Computed values

Q: What does r2SCAN give for AlIrNiSc (F-43m)?
A: The net magnetic moment μ is 0.06 Bohr magnetons per atom.

Task: estimate the r2SCAN result for Ni9Zr2Hf (P4/mmm).
Answer: E_form -0.42 eV per atom

Q: What does r²SCAN+rVV10 give for an A15 Nb3Te(111)/monoclinic V2O5(001) junction (remark: this method failed a lab check: work of separation)?
A: The ideal work of separation (W_sep) is 3.79 J/m2.

Q: What does r2SCAN give for Cu4Er3Si4 (Immm)?
A: The V/N is 16.3 Å3/atom.

Task: estimate the HSE06 result for LaBaSiO3N (Pnma).
Answer: calculated energy band gap 4.20 eV

Task: estimate the r²SCAN+rVV10 result for CeLiRbBr6 (P-31c).
Answer: unsigned quadrupole coupling constant (QCC) of Li 0.0094 MHz, frequency of the uppermost Li NQR line 0.0047 MHz, Ce-site V_zz -0.71 ×10²¹ V/m², quadrupole asymmetry parameter for cerium 0.00, Br-site V_zz 7.81 ×10²¹ V/m² and quadrupole asymmetry parameter for bromine 0.52

Task: estimate the r²SCAN+SOC result for Ba2Tl2O5 (Ima2) (+2.4% biaxial strain in the (001) plane).
Answer: energy difference ΔE with respect to the unstrained lattice 9.039 meV per atom and average in-plane normal stress (+ tensile, − compressive) 3.245 GPa

Q: What does r2SCAN give for ScMn2Ga5 (I4/mmm)?
A: The V/N is 15.5 Å3/atom.